First-principles data

DFT-r2SCAN run on rhombohedral double perovskite Ba₂BiTaO₆ finished: cell volume (hexagonal axes, 30 atoms) = 473.7 Å³
r2SCAN+rVV10 run on KAgBi₂Te₄ (R3̄m, #166) finished: cell volume (hexagonal axes) = 783.1 Å³, number of atoms in the cell = 24, volume per atom = 32.63 Å³